DFT results

With r2SCAN, we obtain for Mg3Ru2ZnSn3 in #189 a volume of 17.8 Å³ per atom.
Calculations on ScFeZn4 in #216 with r2SCAN + spin-orbit coupling yield a magnetic anisotropy constant of 0.43 MJ/m³ and a magnetic anisotropy energy of 0.24 meV per magnetic atom.
With r2SCAN, we obtain for boron oxide-II (at 600 K) a median free path (heat carriers) of 35 nm, a median speed (heat carriers) of 6.4 km/s and a median lifetime (heat carriers) of 5.4 ps.
Calculations on Mn3Rh5B2 in P4/mbm with r2SCAN yield a volume of 12.6 Å³ per atom.
With r2SCAN+rVV10, we obtain for a-Si0.5Al0.4Ti0.1O1.8 (remark: a learned potential made the glass; this method failed its lab check; its conductivities tend to be low) a Allen-Feldman thermal conductivity at 300 K of 1.02 W/(m K) and a thermal diffusivity at 300 K of 0.502 mm²/s.
With r2SCAN, we obtain for TiPbB in Cmmm an energy of formation of -0.48 eV per atom.
With HSE06, we obtain for the Ca–Sc complex (CaHf–ScHf) in monoclinic hafnium oxide a metastable transition level above valence band (-2/-3) of 1.38 eV and a metastable transition level below conduction band (-2/-3) of 4.31 eV.
Calculations on electrons in 1T-ZrTe2 in P-3m1 with r2SCAN + spin-orbit coupling (remark: The undoped crystal's own electrons and holes change the coefficient by 10 μV/K or more up to 10²¹ per cm³ at 300 K, up to 10²¹ at 600 K and up to 10²¹ at 900 K, and the second set's often at heavier doping and lower temperature too. Those values hang on the overlap, and on giving electrons and holes the same relaxation time. r2SCAN can close a real gap. HSE06 gives these bands no gap) yield a highest power factor over relaxation time (300 K) of 6.3 ×10¹⁰ W/(m K² s), a highest power factor over relaxation time (600 K) of 17 ×10¹⁰ W/(m K² s) and a highest power factor over relaxation time (900 K) of 27 ×10¹⁰ W/(m K² s).
Calculations on Ca2Pt4Ge3 in #64 with r2SCAN yield a width of hyperbolic range of 0.00 eV and a mean interband ε2 from 800 to 2500 nm of 40.
With r2SCAN+rVV10, we obtain for Sn(100) on top of Sn-terminated orthorhombic perovskite-structured SrSnO3(010) (remark: this method failed a lab check: a work of adhesion's change between two substrates) a work of separation of 1.03 J/m², a work of adhesion (at most twice the metal's surface energy) of 1.03 J/m² and a contact angle of 42.2 degrees.
With r2SCAN, we obtain for Hf7ZrO16 in I-4m2 a refractive indices for light polarised (across c) of 2.220 and a refractive indices for light polarised (along c) of 2.109.
With HSE06, we obtain for Fr2AgAlI6 in #225 a theoretical least direct gap of 0.82 eV, a theoretical band gap with spin-orbit coupling of 0.50 eV and a theoretical least direct gap with spin-orbit coupling of 0.50 eV.
Calculations on Pb3TiO5 in #4 with r2SCANh yield a static permittivity of 18.7.
With HSEsol, we obtain for TlAuSe in Cmcm a theoretical smallest direct gap of 1.008 eV.
Calculations on a tetragonal CuMnAs(100)/hexagonal C(0001) stack with r2SCAN+rVV10 yield a work of separation of 0.399 J/m², a shortest distance across of 3.41 Å and a contact potential of 0.0607 eV.
With HSE06, we obtain for Ca2ScWO6 in P21/c an electronic permittivity of 4.63, a refractive index of 2.15, a birefringence of 0.065, a reflectance below the gap of 0.134 and an electronic polarisability of 15.8 Å³ per formula unit.
With HSE06, we obtain for an α-yttrium disilicate(01-1) slab (O termination above YO, from the bulk band edges) a surface electron affinity of 1.00 eV.
With r2SCAN, we obtain for Ni7Ir3 in #12 an elastic constant (C46) of 0.4 GPa.
With HSE06, we obtain for TlTiSbO6 in #149 a theoretical least direct gap of 3.28 eV.
Calculations on NiCr2S4 in C2/m with r2SCAN yield a Curie Weiss temperature of -264 K and a fastest magnon speed of 27 km/s.
Calculations on Y2TiZnAs2O2 in #115 with r2SCAN yield a states at the Fermi level of 0.38 per eV per atom.
With HSE06+D3, we obtain for Ag2ZnGeTe4 in I-4 a net moment of 0.00 μB per atom.
Calculations on La8Ag2Au in #12 with r2SCAN yield a mean Bader charge (La) of 0.72 e, a mean Bader charge (Ag) of -1.80 e and a mean Bader charge (Au) of -2.12 e.
With r2SCAN+rVV10, we obtain for Li2PoBr6 in P-31m a layer ionisation energy of 7.59 eV, a layer electron affinity of 4.23 eV, a layer thickness between outermost nuclei of 3.13 Å, a layer strain when freed of 0.0 %, a layer spacing in the crystal of 6.30 Å and a shortest contact between layers of 3.87 Å.